r2SCAN predicts that Zn2SeS (space group R3m) has a lattice vibrational entropy at 50 K of 14.8 J/(mol K), a lattice vibrational entropy at 100 K of 44.4 J/(mol K), a lattice vibrational entropy at 200 K of 95.2 J/(mol K), a lattice vibrational entropy at 298 K of 130.8 J/(mol K), a lattice vibrational entropy at 600 K of 197.6 J/(mol K) and a lattice vibrational entropy at 1000 K of 248.0 J/(mol K).
r2SCAN predicts that calcite-type zinc carbonate (ZnCO3) has a lattice vibrational entropy at 50 K of 3.5 J/(mol K), a lattice vibrational entropy at 100 K of 18.0 J/(mol K), a lattice vibrational entropy at 200 K of 51.5 J/(mol K), a lattice vibrational entropy at 298 K of 79.5 J/(mol K), a lattice vibrational entropy at 600 K of 143.0 J/(mol K) and a lattice vibrational entropy at 1000 K of 199.0 J/(mol K). As measured, ZnCO3 (R-3c) has a standard entropy of 82 J/(mol K) (298 K).
r2SCAN predicts that tricalcium tungstate (Ca3WO6) (space group R-3) has a lattice vibrational entropy at 50 K of 10 J/(mol K), a lattice vibrational entropy at 100 K of 41 J/(mol K), a lattice vibrational entropy at 200 K of 121 J/(mol K), a lattice vibrational entropy at 298 K of 191 J/(mol K), a lattice vibrational entropy at 600 K of 342 J/(mol K) and a lattice vibrational entropy at 1000 K of 464 J/(mol K).
r2SCAN predicts that Na2ZnS2 (space group Ibam) has a lattice vibrational entropy at 50 K of 18.0 J/(mol K), a lattice vibrational entropy at 100 K of 57.0 J/(mol K), a lattice vibrational entropy at 200 K of 122.5 J/(mol K), a lattice vibrational entropy at 298 K of 167.5 J/(mol K), a lattice vibrational entropy at 600 K of 252.0 J/(mol K) and a lattice vibrational entropy at 1000 K of 315.0 J/(mol K).
r2SCAN+U gives BaNi(SeO4)2 (space group R-3) a lattice vibrational entropy at 50 K of 24 J/(mol K), a lattice vibrational entropy at 100 K of 78 J/(mol K), a lattice vibrational entropy at 200 K of 179 J/(mol K), a lattice vibrational entropy at 298 K of 259 J/(mol K), a lattice vibrational entropy at 600 K of 433 J/(mol K) and a lattice vibrational entropy at 1000 K of 577 J/(mol K).
r2SCAN+rVV10 predicts that Sn5O6 (space group P21/c) has a lattice vibrational entropy at 50 K of 34 J/(mol K), a lattice vibrational entropy at 100 K of 94 J/(mol K), a lattice vibrational entropy at 200 K of 199 J/(mol K), a lattice vibrational entropy at 298 K of 282 J/(mol K), a lattice vibrational entropy at 600 K of 452 J/(mol K) and a lattice vibrational entropy at 1000 K of 586 J/(mol K).
r2SCAN+rVV10 gives SnSiO3 (space group R-3) a lattice vibrational entropy at 50 K of 6.0 J/(mol K), a lattice vibrational entropy at 100 K of 19.5 J/(mol K), a lattice vibrational entropy at 200 K of 49.5 J/(mol K), a lattice vibrational entropy at 298 K of 78.0 J/(mol K), a lattice vibrational entropy at 600 K of 147.0 J/(mol K) and a lattice vibrational entropy at 1000 K of 206.0 J/(mol K).
r2SCAN+rVV10 predicts that CuC10N3H9Cl2 (space group C2) has a lattice vibrational entropy at 50 K of 40 J/(mol K), a lattice vibrational entropy at 100 K of 100 J/(mol K), a lattice vibrational entropy at 200 K of 205 J/(mol K), a lattice vibrational entropy at 298 K of 292 J/(mol K), a lattice vibrational entropy at 600 K of 520 J/(mol K) and a lattice vibrational entropy at 1000 K of 750 J/(mol K).